First-principles data

Pd2AgAu8 [C2/m] was studied in r2SCAN, where its N(E_F) with SOC equals 0.30 per eV per atom.